Calculated properties

## NaLiB4O7 (Fdd2)
r2SCAN meta-GGA results
n (E ∥ a): 1.599
n (E ∥ b): 1.600
refractive index nc (E ∥ c): 1.544

## Ag2ZnSiTe4 (I-4)
r2SCAN meta-GGA results
ordinary refractive index: 3.047
refractive index nc (E ∥ c): 3.039

## InZn3CuS5 (P1, #1)
r2SCAN meta-GGA results
index of refraction (polarization at polar angle 86° from z, azimuth 87° from x): 2.478
index of refraction (polarization at polar angle 5° from z, azimuth −52° from x): 2.487
index of refraction (polarization at polar angle 87° from z, azimuth 177° from x): 2.522

## CaSiTeO6 (P312, #149)
r2SCAN meta-GGA results
ordinary refractive index: 1.845
refractive index nc (E ∥ c): 1.690

## InBiS3 (Ama2, #40)
r2SCAN and r2SCAN+rVV10 results
n (E ∥ a): 3.047
n (E ∥ b): 2.518
refractive index nc (E ∥ c): 2.906

## ZnSe (R3m)
r2SCAN meta-GGA results
ordinary refractive index: 2.523
refractive index nc (E ∥ c): 2.528
experiment: ZnSe (F-43m): refractive index = 2.4 (mean value), refractive index = 2.44 (in the infrared)